DFT results

r2SCAN+U gives monoclinic O4PuTl in No. 14 a Pu 5f PDOS per atom integrated over occupied states of 4.8, an occupied Pu 5f band center relative to the valence band maximum of -1.72 eV, an O 2p PDOS per atom integrated over occupied states of 4.4 and an occupied O 2p band center relative to the valence band maximum of -2.30 eV. DFT-r2SCAN gives tetragonal Ag4Ca in No. 87 an Ag 4d PDOS per atom integrated over occupied states of 9.9 and a centre of gravity of the occupied Ag 4d states with respect to the Fermi energy of -4.88 eV. r2SCAN+rVV10 predicts that monoclinic AgMgSn2Te4 in No. 10 has an Ag 4d PDOS per atom integrated over occupied states of 9.9, a centre of gravity of the occupied Ag 4d states with respect to the Fermi energy of -4.33 eV, a Sn 5s PDOS per atom integrated over occupied states of 1.8, a centre of gravity of the occupied Sn 5s states with respect to the Fermi energy of -6.38 eV, a Sn 5p PDOS per atom integrated over occupied states of 2.0 and a Te 5s PDOS per atom integrated over occupied states of 1.8. DFT-r2SCAN predicts that Au4Sn5Bi in Immm has a Bi 6s PDOS per atom integrated over occupied states of 1.9, a centre of gravity of the occupied Bi 6s states with respect to the Fermi energy of -10.94 eV, a Bi 6p PDOS per atom integrated over occupied states of 3.2 and a centre of gravity of the occupied Bi 6p states with respect to the Fermi energy of -2.58 eV. DFT-r2SCAN predicts that monoclinic Ga2IrMg8 in No. 12 has an Ir 5d PDOS per atom integrated over occupied states of 8.8, a centre of gravity of the occupied Ir 5d states with respect to the Fermi energy of -2.27 eV, a Ga 4s PDOS per atom integrated over occupied states of 1.7, a centre of gravity of the occupied Ga 4s states with respect to the Fermi energy of -6.31 eV, a Ga 4p PDOS per atom integrated over occupied states of 3.8 and a centre of gravity of the occupied Ga 4p states with respect to the Fermi energy of -2.33 eV. r2SCAN+rVV10 predicts that cubic Cs3S3Sb in No. 198 has a Cs 5p PDOS per atom integrated over occupied states of 6.0, an occupied Cs 5p band center relative to the valence band maximum of -7.90 eV, a Sb 5s PDOS per atom integrated over occupied states of 1.7, an occupied Sb 5s band center relative to the valence band maximum of -8.33 eV, a Sb 5p PDOS per atom integrated over occupied states of 2.7 and a S 3p PDOS per atom integrated over occupied states of 5.0. DFT-r2SCAN predicts that tetragonal Au4Ca2Ga3Ge in No. 115 has an Au 5d PDOS per atom integrated over occupied states of 9.6, a centre of gravity of the occupied Au 5d states with respect to the Fermi energy of -5.26 eV, a Ga 4s PDOS per atom integrated over occupied states of 1.5, a centre of gravity of the occupied Ga 4s states with respect to the Fermi energy of -6.55 eV, a Ga 4p PDOS per atom integrated over occupied states of 2.6 and a centre of gravity of the occupied Ga 4p states with respect to the Fermi energy of -3.26 eV. r2SCAN+U gives triclinic La5Mo4O16 in No. 1 an O 2p PDOS per atom integrated over occupied states of 4.8 and an occupied O 2p band center relative to the valence band maximum of -3.92 eV. DFT-r2SCAN gives La7Ru2Ag2 in Imm2 an Ag 4d PDOS per atom integrated over occupied states of 9.7 and a centre of gravity of the occupied Ag 4d states with respect to the Fermi energy of -5.17 eV. DFT-r2SCAN gives orthorhombic Ag4Si4Y3 in No. 71 an Y 4d PDOS per atom integrated over occupied states of 2.2, a centre of gravity of the occupied Y 4d states with respect to the Fermi energy of -2.59 eV, an Ag 4d PDOS per atom integrated over occupied states of 9.7, a centre of gravity of the occupied Ag 4d states with respect to the Fermi energy of -5.62 eV, a Si 3p PDOS per atom integrated over occupied states of 3.3 and a centre of gravity of the occupied Si 3p states with respect to the Fermi energy of -2.93 eV. DFT-r2SCAN gives Zr2Cu7 in C2/m a Zr 4d PDOS per atom integrated over occupied states of 3.3, a centre of gravity of the occupied Zr 4d states with respect to the Fermi energy of -2.37 eV, a Cu 3d PDOS per atom integrated over occupied states of 9.7 and a centre of gravity of the occupied Cu 3d states with respect to the Fermi energy of -3.36 eV. DFT-r2SCAN gives tetragonal BaGa4Zn3 in No. 123 a Ga 4p PDOS per atom integrated over occupied states of 2.5 and a centre of gravity of the occupied Ga 4p states with respect to the Fermi energy of -3.06 eV. r2SCAN+rVV10 gives KCr5Te8 in C2/m a Te 5p PDOS per atom integrated over occupied states of 4.5 and a centre of gravity of the occupied Te 5p states with respect to the Fermi energy of -2.98 eV. DFT-r2SCAN predicts that TlCuTcF6 in P312 has a Tl 6s PDOS per atom integrated over occupied states of 1.9, an occupied Tl 6s band center relative to the valence band maximum of -4.62 eV, a Tl 6p PDOS per atom integrated over occupied states of 0.3, an occupied Tl 6p band center relative to the valence band maximum of -6.64 eV, a Cu 3d PDOS per atom integrated over occupied states of 9.8 and an occupied Cu 3d band center relative to the valence band maximum of -0.48 eV. r2SCAN+U gives monoclinic B2CoO16S4 in No. 14 a Co 3d PDOS per atom integrated over occupied states of 7.1, an occupied Co 3d band center relative to the valence band maximum of -2.14 eV, a B 2p PDOS per atom integrated over occupied states of 1.1, an occupied B 2p band center relative to the valence band maximum of -8.14 eV, a S 3p PDOS per atom integrated over occupied states of 1.3 and an occupied S 3p band center relative to the valence band maximum of -6.99 eV. DFT-r2SCAN gives Gd2O2Se in P-3m1 a Se 4p PDOS per atom integrated over occupied states of 4.7 and an occupied Se 4p band center relative to the valence band maximum of -1.69 eV.